Calculated properties

Compound  Symmetry  Functional  net magnetic moment μ [Bohr magnetons per atom]
LaCuGeO  P4/nmm  r2SCAN meta-GGA  0.00
scandium orthoniobate (ScNbO4)  P21212  r2SCAN meta-GGA  0.00